DFT results

crystal; space group; theory; remark; result
Mn2 O4 Sc1; Imma, No. 74; r²SCAN+U; -; magnetic moment 0.00 μB/formula unit
P2 Sr1 Zn2; P-3m1, No. 164; DFT (r2SCAN); -; net moment 0.00 μB/formula unit
K1 Na1 Sb2 Se4; P2/c, No. 13; r²SCAN+rVV10; -; net magnetisation per formula unit 0.00 μB
Co2 Fe4 Ni1 Pd1; Amm2, No. 38; DFT (r2SCAN); "doubtful: it relaxed to a cell whose proportions differ from the given one's by over 8%; another spin order may be lower"; total magnetic moment per formula unit 17.12 μB
Mn3 Mo1 V4; Im-3m, No. 229; DFT (r2SCAN); "doubtful; another spin order may be lower"; total magnetic moment 1.01 μB/formula unit
F9 Li2 Rb3 Zn1; P-3m1, No. 164; DFT (r2SCAN); -; total spin moment 2.00 μB per formula unit
Cr1 Cu1 Se4 Sn1; Imma, No. 74; DFT (r2SCAN); other calculations of this phase find no net moment; net magnetic moment 2.99 μB/formula unit
P2 Te1 Th3; P6_3/mmc, No. 194; DFT (r2SCAN); -; magnetic moment 0.00 μB per formula unit
K3BiAs6Se12; P-3; DFT (r2SCAN); -; total spin moment per formula unit 0.00 μB
Al1 La2 Mg16; R3m, No. 160; DFT (r2SCAN); -; total magnetic moment 0.00 μB per formula unit
B1 Pd1; Cmcm, No. 63; DFT (r2SCAN); -; total magnetic moment 0.00 μB per formula unit
Mg5Hg3; P63/mcm; DFT (r2SCAN); -; total magnetic moment per formula unit 0.00 μB
As1 O4 Tl1 Zn1; P2_1, No. 4; DFT (r2SCAN); -; total magnetic moment per formula unit 0.00 μB
Ba1 Cl6 Pb2; P-31m, No. 162; HSEsol; -; magnetic moment 0.00 μB/formula unit
Cr1 Rh5 V2; Amm2, No. 38; optB86b-vdW; not the ground state; net moment per formula unit 2.07 μB
Gd2 O5 Zr1; Cmcm, No. 63; DFT (r2SCAN); -; total magnetic moment 0.00 μB per formula unit
Mg7 Zn1; C2/m, No. 12; DFT (r2SCAN); -; total spin moment 0.00 μB per formula unit
cubic antiperovskite Ca3SiO; -; DFT (PBEsol); -; net magnetisation per formula unit 0.00 μB
Ge1 S1 U1; I4/mmm, No. 139; hybrid DFT (HSE06); another spin order may be lower; net magnetic moment 1.99 μB per formula unit
Ce4 F4 Se1 Te3; I4mm, No. 107; DFT (PBEsol); another spin order may be lower; total spin moment 3.91 μB/formula unit
Fe1 O3 Sc1; Amm2, No. 38; HSEsol; not the ground state; net magnetic moment 5.0 μB/formula unit
Fe2 Ni5 Pt4 Ru2; Cm, No. 8; DFT (PBEsol); another spin order may be lower; total spin moment per formula unit 8.53 μB
Ni3Ga4Al3; Im-3m; DFT (r2SCAN); -; magnetic moment per formula unit 0.00 μB
Co3Au3Sn2; P-4m2; BEEF-vdW; doubtful; magnetic moment 0.20 μB per formula unit
Co1 Cu1 Ge2 Sr1; I-4m2, No. 119; vdW-DF-cx; other calculations of this phase find no net moment; total spin moment 0.62 μB/formula unit
Cr1 Hf1 N3 Zr1; I4mm, No. 107; SCAN; another spin order may be lower; magnetic moment 2.66 μB per formula unit
Au1 Cu1 Ni2; I-4m2, No. 119; DFT (r2SCAN); -; magnetic moment 1.26 μB per formula unit
Br2 I4 Pu1 Tl2; P-1, No. 2; r²SCAN+U; -; total magnetic moment 0.00 μB per formula unit
Si2 Te5 Tl2; C2/c, No. 15; r²SCAN+rVV10; -; total magnetic moment 0.00 μB per formula unit
Al2 Fe3; Fdd2, No. 43; hybrid DFT (HSE06); -; total spin moment 7.61 μB/formula unit
Ag1 Co1 O4 P1; P-1, No. 2; r²SCAN+U; -; total spin moment per formula unit 0.00 μB
N1 Ni1 Ti5; P4/mmm, No. 123; DFT (r2SCAN); -; total magnetic moment per formula unit 0.00 μB